First-principles data

crystal	space group	functional	remark	result
high-temperature BaGeO3	-	SevenNet-l3i5 (machine-learned potential)	-	unit-cell volume 356.2 Å³; number of formula units Z 4
TlCdSbCl6	P312	r²SCAN	-	volume of the conventional unit cell 286.0 Å³; number of atoms in the cell 9; volume per atom 31.78 Å³
In4P3As	Amm2	WC	-	conventional cell volume 415.2 Å³; number of formula units Z 2
KNa7Be4I16	P-1	r2SCAN+rVV10	-	cell volume (28 atoms) 996.2 Å³; volume per atom 35.58 Å³
MgZrRhGa	F-43m	r²SCAN	-	unit cell volume 271.8 Å³; number of formula units Z 4; volume per atom 16.99 Å³
Gd2Fe2O3Se2	I4/mmm	r²SCAN	-	volume of the conventional unit cell 291.8 Å³; number of atoms in the cell 18
LaIr3	R-3m	revPBE	-	volume of the conventional unit cell (hexagonal axes, 36 atoms) 685.4 Å³
trigonal Se	P3121	r2SCAN+D3(BJ)	doubtful: it relaxed to a cell whose proportions differ from the given one's by over 8%	unit cell volume 81.04 Å³; number of atoms in the cell 3
AgCuHgSiSe4	I-4	PET-OMat-S (machine-learned potential)	-	volume of the conventional unit cell (16 atoms) 397.7 Å³
BaAgBi	P63/mmc	GGA-PBE	-	unit cell volume (Z = 2) 204.8 Å³; volume per atom 34.13 Å³
ScPtAs	F-43m	SCAN	-	unit-cell volume (12 atoms) 225.1 Å³; volume per atom 18.76 Å³
La2YAlO6	P21/c	r²SCAN	-	unit cell volume (20 atoms) 261.3 Å³
CsKS2	P-62m	PET-OMAD-S (machine-learned potential)	-	volume of the conventional unit cell (12 atoms) 410.0 Å³
ordered Hf0.5Zr0.5O2	Pc	PET-OMat-S (machine-learned potential)	-	unit cell volume (12 atoms) 142.2 Å³
Pd2AgH2	I4/mmm	r²SCAN	-	conventional cell volume (10 atoms) 104.6 Å³
TiSi	Cmcm	r²SCAN	-	cell volume (Z = 4) 118.0 Å³
Pt4GeSi	Pmc21	GGA-PBEsol	-	unit cell volume 179.2 Å³; number of formula units Z 2
CoPtPdNi5	P4/mmm	r²SCAN	-	unit cell volume (Z = 1) 95.01 Å³
Ba2PbUO6	R-3	r2SCAN+rVV10	-	unit cell volume (hexagonal axes) 522.3 Å³; number of atoms in the cell 30
CoSeI	Pmmn	r2SCAN+rVV10	-	unit cell volume 143.6 Å³; number of formula units Z 2
A15 Mo3Ir	-	GGA-PBEsol	-	unit cell volume (Z = 2) 120.6 Å³
Na2GeO3	Cmc21	r²SCAN	-	conventional cell volume 330.0 Å³; number of formula units Z 4
Li6Au2IBr3	C2	PET-MAD-S 1.6+D3(BJ) (machine-learned potential)	-	conventional cell volume 498.7 Å³; number of atoms in the cell 24
ZrPd	Cmcm	r2SCANh	-	unit-cell volume (8 atoms) 151.3 Å³